Task: estimate the rev-vdW-DF2 result for S₆Se₄Sn₃V₂ (space group P3m1) (uniaxial [112̄0] strain of +1%).
Answer: computed band gap 0.0 eV

Task: estimate the PBEsol result for zinc-blende InSb (space group F-43m) (+4.5% biaxial strain in the (111) plane, other dimensions held).
Answer: computed band gap 0.0 eV
Experimentally, unstrained InSb (sphalerite, F-43m) has a band gap of 0.18 eV (at Γ).